| Formula | Space group | System | Functional | Remark | Result |
|---|---|---|---|---|---|
| ZnAuPdMg | F-43m | - | DFT-r2SCAN | - | bulk modulus B0 122 GPa |
| TaW2Si6 | C222 | - | DFT-r2SCAN | - | shear modulus 169 GPa; modulus of elasticity 404 GPa; negative ratio of transverse to axial strain 0.20; crystal density 9.68 g/cm3; bulk modulus 221 GPa; universal anisotropy index (5G_V/GR + KV/KR − 6) 0.03 |
| P4/mbm YB4(100) on Pbcn W2C(101) | - | - | r2SCAN+rVV10 | - | work of separation 4.07 J m⁻²; minimum distance across the interface d_min 2.20 Å; Φ(YB4) − Φ(W2C) -0.51 eV |
| Mg2TlCs2F7 | I4/mmm | - | DFT-r2SCAN | - | cesium 5p occupation number per atom 5.9; barycentre of the filled part of the Cs 5p band referenced to the valence band edge Ev -6.42 eV; thallium 6s occupation number per atom 1.9; barycentre of the filled part of the Tl 6s band referenced to the valence band edge Ev -1.85 eV; thallium 6p occupation number per atom 0.5; barycentre of the filled part of the Tl 6p band referenced to the valence band edge Ev -3.42 eV |
| Hf2C | P-31m | - | DFT-r2SCAN | - | lowest optical phonon frequency at Γ (imaginary shown as negative) 60.34 1/cm |
| ordered PtSe0.5S1.5 | C2/m | conduction electrons | r2SCAN with spin–orbit coupling | The undoped crystal's own electrons and holes change the coefficient by 10 μV/K or more up to 10¹⁸ per cm³ at 900 K, and the second set's often at heavier doping and lower temperature too. Those values hang on the gap, and on giving electrons and holes the same relaxation time. r2SCAN usually makes a gap too narrow. HSE06 gives these bands a gap of 1.45 eV | (S²σ/τ)_max at T = 300 K 22 ×10¹⁰ W/(m K² s); (S²σ/τ)_max at T = 600 K 58 ×10¹⁰ W/(m K² s); (S²σ/τ)_max at T = 900 K 85 ×10¹⁰ W/(m K² s) |
| ScYBa2O5 | Cmc21 | - | DFT-r2SCAN | - | shear modulus 38.8 GPa; modulus of elasticity 99.0 GPa; negative ratio of transverse to axial strain 0.27; crystal density 5.45 g/cm3; bulk modulus 55.3 GPa; universal anisotropy index (5G_V/GR + KV/KR − 6) 2.5 |
| ordered Sn0.5Ge0.5 | P3m1 | - | DFT-HSE06 | - | lowest optical phonon frequency at Γ (imaginary shown as negative) 38.69 1/cm |
| Zn4MgSc3 | I4/mmm | - | DFT-r2SCAN | - | intraband plasma frequency Ωp 3.5 eV; Fermi-surface rms of the electron group velocity 0.46 ×10⁶ m/s; total DOS at the Fermi level (both spins) 0.39 per eV per atom; λep 0.27; transport electron-phonon coupling constant 0.28; phonon energy at which the cumulative transport electron-phonon coupling reaches half its total 15 meV |
| GaIn4Cu6LuO12 | P-31m | - | DFT-r2SCAN | - | magnetic moment per atom 0.00 μ_B/atom |
| TaWSi4 | C2/m | neutral B interstitial, 36-atom cell, from the pure elements | DFT-r2SCAN | - | formation energy 0.68 eV |
| NiAsO3 | P1 | - | r2SCAN+U and HSE06 | - | largest thickness-shear coupling k² 12.3 %; largest effective transverse piezoelectric coefficient of a clamped film 1.00 C m⁻²; energy-harvesting figure of merit FOM_max 9.2 GPa |